{"compound": "rhombohedral AuPd₂IrBa₆", "space_group": "R3, no. 146", "method": "r2SCAN", "worst-axis resistivity scaling figure of merit ρ0 × λ [×10⁻¹⁶ Ω m²]": 51.0, "spin polarisation of the current [%]": -20}
{"compound": "orthorhombic CoCrP", "space_group": "Pnma, no. 62", "method": "r2SCAN", "worst-axis resistivity scaling figure of merit ρ0 × λ [×10⁻¹⁶ Ω m²]": 69.0, "spin polarisation of the current [%]": -7}
{"compound": "SrPdAgIn", "space_group": "R3m", "method": "r2SCAN", "worst-axis resistivity scaling figure of merit ρ0 × λ [×10⁻¹⁶ Ω m²]": 27.1}
{"compound": "CuMnPtO6", "space_group": "C2/c", "method": "r²SCAN+U", "worst-axis resistivity scaling figure of merit ρ0 × λ [×10⁻¹⁶ Ω m²]": 94.3, "spin polarisation of the current [%]": 100}
{"compound": "tetragonal InPd₂Tb₂", "space_group": "P4/mbm, no. 127", "method": "r2SCAN", "worst-axis resistivity scaling figure of merit ρ0 × λ [×10⁻¹⁶ Ω m²]": 21.3}
{"compound": "tetragonal Ga₂CuPt₄Fe", "space_group": "P4/mmm, no. 123", "method": "r2SCAN", "worst-axis resistivity scaling figure of merit ρ0 × λ [×10⁻¹⁶ Ω m²]": 18.8, "spin polarisation of the current [%]": 46}
{"compound": "Ba2Mg", "space_group": "Pnma", "method": "r2SCAN", "worst-axis resistivity scaling figure of merit ρ0 × λ [×10⁻¹⁶ Ω m²]": 254}
{"compound": "orthorhombic Pd₅IrTi₂", "space_group": "Pbam, no. 55", "method": "r2SCAN", "worst-axis resistivity scaling figure of merit ρ0 × λ [×10⁻¹⁶ Ω m²]": 26.8}